Simulation summary

Mg2InGa5 (space group Pbam) | r²SCAN | field gradient Vzz (Mg) -0.11 ×10²¹ V/m² | field gradient's asymmetry (Mg) 0.60 | quadrupole coupling size (Mg) 0.539 MHz | highest NQR line (Mg) 0.152 MHz | field gradient Vzz (In) 3.53 ×10²¹ V/m² | field gradient's asymmetry (In) 0.42
Zr4RhZn intermetallic (space group I422, #97) | r²SCAN | field gradient Vzz (Zr) -6.96 ×10²¹ V/m² | field gradient's asymmetry (Zr) 0.74 | quadrupole coupling size (Zr) 29.6 MHz | highest NQR line (Zr) 8.18 MHz | field gradient Vzz (Rh) -3.24 ×10²¹ V/m² | field gradient's asymmetry (Rh) 0.00
tetragonal Ti5Si4(001) on a tetragonal potassium tetrachloropalladate(II) (001) substrate | r²SCAN+rVV10 with HSE06 band edges (remark: this method failed a lab check: a barrier's change between two metals on one substrate) | electron barrier 0.33 eV | hole barrier 2.72 eV
KCe(SO4)2·H2O (space group P2_1/c, #14) | r²SCAN+U | calculated least direct gap 2.02 eV